Calculations on NaTlCaS2 [C2/m] with DFT-LDA yield a unit cell volume of 484.9 Å³ and a number of formula units Z of 4.
Calculations on HfGaAlGe [I-4m2] with DFT (r2SCAN) yield a cell volume V of 135.0 Å³ and a number of atoms in the cell of 8.
With MACE-MPA-0 (machine-learned potential), we obtain for Ca2ScRuO6 [C2/m] a unit cell volume of 246.5 Å³ and a number of atoms in the cell of 20.
Calculations on Sc3Ir3Co3Al2In [Imm2] with vdW-DF3-opt1 yield a cell volume of 346.9 Å³, a number of atoms in the cell of 24 and a volume per atom of 14.46 Å³.
Calculations on AuCo4Al5 [Cm] with EAM (force field) (remark: doubtful: it relaxed to a cell whose proportions differ from the given one's by over 8%) yield a cell volume V of 308.6 Å³ and a number of formula units Z of 2.
Calculations on BaAuGe3 [I4mm] with vdW-DF3-opt2 yield a cell volume (10 atoms) of 227.2 Å³.
Calculations on ordered PbS0.25Se0.5Te0.25 [Pmmm] with PET-OMat-S (machine-learned potential) yield a volume of the conventional unit cell of 245.0 Å³ and a number of atoms in the cell of 8.
Calculations on ordered Ba0.5Sr0.5 [P63/mmc] with DFT (PBEsol) yield a conventional cell volume (4 atoms) of 220.2 Å³ and a volume per atom of 55.05 Å³.
With DFT-LDA, we obtain for rock-salt cesium bromide [Fm-3m] a volume of the conventional unit cell (Z = 4) of 352.5 Å³.
Calculations on In2B4PSb5 [Cm] with PET-OMat-S (machine-learned potential) yield a cell volume of 527.7 Å³ and a number of atoms in the cell of 24.
Calculations on RuIrSi4 [P4/mmm] with DFT (r2SCAN) yield a unit cell volume of 90.34 Å³, a number of atoms in the cell of 6 and a volume per atom of 15.06 Å³.
Calculations on WAl12 [Im-3] with PET-OMat-S (machine-learned potential) yield a unit cell volume (26 atoms) of 437.9 Å³.